DFT (r2SCAN) gives a neutral O vacancy in Lu3Ga5O12 garnet (O-rich conditions) an E_form of 4.91 eV. r2SCAN+U predicts that K2Fe(SO4)F3 (space group Pbcn) has a principal component of the electric field gradient at the sulfur site of -3.46 ×10²¹ V/m², a S quadrupolar asymmetry parameter η_Q of 0.96, an abs(C_Q) for S of 5.80 MHz and a highest pure quadrupole resonance frequency of sulfur of 3.32 MHz. r2SCAN+rVV10 gives Rb3InNp3S8 (space group R-3m) a Np 5f orbital occupancy per atom of 4.1, a neptunium 5f band centre (filled states only, Fermi level at zero) of -0.94 eV, a S 3p orbital occupancy per atom of 4.7 and a sulfur 3p band centre (filled states only, Fermi level at zero) of -3.01 eV. DFT (r2SCAN) gives CsAg(NO3)2 (space group C2/m) a shear modulus of 6.6 GPa, an E-modulus of 17.9 GPa, a Poisson's ratio ν of 0.36, a ρ of 3.86 g cm⁻³, a bulk modulus −V(∂P/∂V) of 20.7 GPa and a universal elastic anisotropy index of 3.6.